1. InLa (Cmcm, #63): r²SCAN number of electrons in occupied 5d states per La atom 2.2, occupied La 5d band center relative to the Fermi level -1.58 eV, number of electrons in occupied 4f states per La atom 0.1, occupied La 4f band center relative to the Fermi level -1.02 eV, number of electrons in occupied 5s states per In atom 1.1, occupied In 5s band center relative to the Fermi level -5.52 eV
2. Sr6CaHf(BO3)6 (R-3), holes: r²SCAN + SOC (remark: The holes are so heavy that they may hop rather than move in bands, which the calculation assumes) 900 K Seebeck coefficient when doped to 1e+18 carriers per cubic centimeter 846 μV/K, 900 K Seebeck coefficient when doped to 1e+19 carriers per cubic centimeter 648 μV/K, 900 K Seebeck coefficient when doped to 1e+20 carriers per cubic centimeter 450 μV/K, 900 K Seebeck coefficient when doped to 1e+21 carriers per cubic centimeter 251 μV/K
3. TiPd4Sn (C2/m): r²SCAN mean atomic volume 15.8 Å^3/atom
4. Cr8MnZn3Se16 (R3m, #160): r²SCAN formation energy per atom -0.88 eV/atom